DFT results

Crystal, Space group, Method, S_vib(50 K) [J/(mol K)], S_vib(100 K) [J/(mol K)], S_vib(200 K) [J/(mol K)], S_vib(298 K) [J/(mol K)], S_vib(600 K) [J/(mol K)], S_vib(1000 K) [J/(mol K)], experiment
Li5GaO4, Pbca, r2SCAN, 4, 21, 80, 142, 287, 407, -
Na2Cd3Br8, C2/m, r2SCAN+rVV10, 117, 269, 469, 593, 816, 982, -
monoclinic CoMnSc2O6, "P2_1/c, no. 14", r2SCAN+U, 6, 31, 102, 168, 317, 438, -
cubic EuIrAgH6, "F-43m, no. 216", r2SCAN, 35.1, 76.5, 133.2, 175.5, 274.5, 366.3, -
TlSbF4, P21/c, r2SCAN, 47.4, 97.8, 171.6, 223.2, 322.2, 397.2, -
orthorhombic BaGeN2, "Cmce, no. 64", r2SCAN, 10.8, 32.0, 68.8, 97.2, 157.6, 206.4, -
rhombohedral BaMg2(PO4)2, "R-3, no. 148", r2SCAN, 14, 51, 134, 209, 386, 537, -
AlB2-type niobium diboride (NbB2), -, r2SCAN, 1.2, 7.2, 23.7, 40.5, 81.3, 116.7, standard entropy 37.7 J/(mol K) (298 K)
rhombohedral HgCd4Se5, "R3m, no. 160", r2SCAN+rVV10, 105, 211, 360, 454, 625, 752, -
orthorhombic Ba2Cu3O5, "Cmmm, no. 65", r2SCAN, 21, 75, 179, 259, 419, 543, -
hexagonal scandium monotelluride (ScTe), "P6_3/mmc, no. 194", r2SCAN, 9.6, 28.4, 56.8, 75.4, 109.6, 134.8, -
MgSbAsO6, P-31c, r2SCAN, 5.4, 25.2, 79.2, 133.2, 261.0, 369.0, -
BeZnSi2P4, I-4, r2SCAN, 7.2, 33.6, 98.4, 155.2, 277.6, 376.0, -
orthorhombic CaV2O5, "Pmmn, no. 59", r2SCAN+U, 5.6, 28.8, 88.0, 140.0, 256.8, 352.8, -
tetragonal hexalithium disilicate (Li6Si2O7), "P-42_1m, no. 113", r2SCAN, 6, 36, 123, 210, 417, 594, -
Na4NiTeO6, P-1, r2SCAN+U, 11, 50, 148, 234, 418, 564, -
trigonal BiCoTeO6, "P-31c, no. 163", r2SCAN+U, 13.5, 44.1, 108.9, 167.4, 298.8, 406.8, -
tetragonal SmRuAsO, "P4/nmm, no. 129", r2SCAN, 10.8, 35.2, 80.0, 113.2, 178.4, 228.4, -
tetragonal MnFe7, "I4/mmm, no. 139", r2SCAN, 12.0, 57.6, 154.4, 224.8, 358.4, 458.4, -
orthorhombic magnesium hydroxide fluoride (Mg(OH)F), "Pnma, no. 62", r2SCAN, 1.6, 9.2, 33.6, 57.2, 110.4, 154.8, -
orthorhombic MgMn2V2O8, "Amm2, no. 38", r2SCAN+U, 16, 62, 168, 255, 446, 602, -
MgNiP2O7, P-1, r2SCAN+U, 7, 34, 101, 163, 309, 436, -
ReO2Cl3, Pnnm, r2SCAN+rVV10, 28.2, 67.8, 132.0, 178.8, 271.8, 345.0, -
antiperovskite Sc3AlC, -, r2SCAN, 4.0, 25.0, 74.5, 114.0, 193.5, 255.5, -
rhombohedral Y3RuO6, "R-3, no. 148", r2SCAN, 8, 41, 123, 195, 349, 471, -
NaCuO2, C2/m, r2SCAN, 4.4, 19.2, 52.4, 80.4, 140.4, 189.2, -
Cd2GeP4, Pnma, r2SCAN, 28.0, 74.9, 154.7, 213.5, 327.6, 415.1, -
tetragonal YPd2Si2, "I4/mmm, no. 139", r2SCAN, 13.5, 49.0, 110.5, 154.0, 237.0, 299.5, -
tetragonal Mg2GeS4, "I-42m, no. 121", r2SCAN, 19.6, 58.8, 133.7, 190.4, 304.5, 391.3, -
A15 V3Pt, "Pm-3n, no. 223", r2SCAN, 7.2, 31.6, 80.8, 116.0, 182.8, 233.2, -
Sc4SeS5, C2/m, r2SCAN, 18, 76, 193, 279, 445, 570, -
orthorhombic MnScGaS4, "Pnma, no. 62", r2SCAN, 16.8, 60.2, 142.1, 202.3, 317.8, 406.0, -